Task: estimate the r²SCAN result for Li2RaGeTeSe3 in Cm.
Answer: cell volume 456.1 Å³, number of atoms in the cell 16 and volume per atom 28.51 Å³

Task: estimate the HSE result for orthorhombic Hf2SnSiO8 in Cmm2.
Answer: cell volume 267.0 Å³ and number of formula units Z 2

Task: estimate the r2SCAN+rVV10 result for HgP4 in P2/m.
Answer: cell volume 115.3 Å³ and number of atoms in the cell 5

Task: estimate the r²SCAN result for orthorhombic NbRuMo4 in Cmm2.
Answer: volume of the conventional unit cell (12 atoms) 188.1 Å³ and volume per atom 15.68 Å³

Q: What does r2SCAN+rVV10 give for Sc6O5 in C2/m?
A: The volume of the conventional unit cell is 263.8 Å³ and the number of atoms in the cell is 22.

Task: estimate the r²SCAN result for trigonal Ti3Ta2NbC6 in P-3m1.
Answer: volume of the unit cell 128.0 Å³, number of atoms in the cell 12 and volume per atom 10.67 Å³

Q: What does r²SCAN give for cubic BaU4O12 in Im-3m?
A: The conventional cell volume is 605.2 Å³ and the number of atoms in the cell is 34.

Task: estimate the r²SCAN result for hexagonal Mo3C2H in P-6m2.
Answer: volume of the unit cell 118.0 Å³, number of formula units Z 2 and volume per atom 9.830 Å³

Q: What does MACE-MPA-0 (machine-learned potential) give for cubic MgZnAl4S8 in F-43m?
A: The volume of the unit cell is 1050 Å³ and the number of formula units Z is 4.

Q: What does r²SCAN give for orthorhombic TaV2WB2 in Amm2?
A: The volume of the unit cell (12 atoms) is 140.0 Å³ and the volume per atom is 11.67 Å³.

Q: What does r²SCAN give for monoclinic Pd8PTe2 in C2/m?
A: The unit-cell volume (22 atoms) is 363.7 Å³.

Q: What does r²SCAN give for orthorhombic InTiWN2 in Amm2?
A: The unit cell volume is 2211 Å³ and the number of formula units Z is 32.

Q: What does BEEF-vdW give for ZrTaCrC in P-6m2?
A: The unit cell volume is 117.2 Å³ and the number of atoms in the cell is 8.

Q: What does GGA-PBEsol give for hexagonal V3Zn4 in P6/mmm?
A: The volume of the conventional unit cell is 97.26 Å³, the number of atoms in the cell is 7 and the volume per atom is 13.89 Å³.

Task: estimate the GGA-PBEsol result for orthorhombic Nd2MgO3 in Immm.
Answer: unit cell volume (12 atoms) 169.9 Å³

Task: estimate the r2SCAN+rVV10 result for tetragonal CsKNaAlH2F4 in I-4m2.
Answer: unit cell volume (20 atoms) 288.0 Å³

Q: What does PET-OMAD-S (machine-learned potential) give for trigonal ordered HgS0.5Te0.5 in P3m1?
A: The conventional cell volume is 119.4 Å³, the number of atoms in the cell is 4 and the volume per atom is 29.85 Å³.

Q: What does PET-MAD-S 1.6 (machine-learned potential) give for beta-MoSi2?
A: The cell volume (Z = 3) is 119.1 Å³ and the volume per atom is 13.24 Å³.

Task: estimate the LDA result for tetragonal Sr2TiSnO6 in I4/m.
Answer: unit cell volume (Z = 2) 243.7 Å³

Task: estimate the GGA-PBE result for CaSrTi2O6 in Amm2.
Answer: cell volume 244.8 Å³ and number of formula units Z 2

Q: What does r²SCAN give for monoclinic KBe2ScF8 in C2/m?
A: The volume of the unit cell is 344.6 Å³ and the number of formula units Z is 2.

Q: What does AM05 give for tetragonal RbLaF4 in P4/mmm?
A: The unit cell volume is 109.8 Å³ and the number of atoms in the cell is 6.

Q: What does r2SCAN+rVV10 give for orthorhombic Sr2ZnO2I2 in Cmce?
A: The cell volume V is 656.3 Å³, the number of atoms in the cell is 28 and the volume per atom is 23.44 Å³.

Task: estimate the PET-OMat-S (machine-learned potential) result for tetragonal BaYCa2Pt in P4/mmm.
Answer: unit-cell volume (Z = 1) 186.7 Å³